BSb (Fmm2) by rev-vdW-DF2 (remark: doubtful) → unit-cell volume 188.4 Å³, number of atoms in the cell 8